When RbCoCl3 [P63/mmc] is calculated with r2SCAN+U+rVV10, the formation energy relative to the convex hull is 0.0 meV atom⁻¹ and the volumetric mass density is 3.37 g/cm3.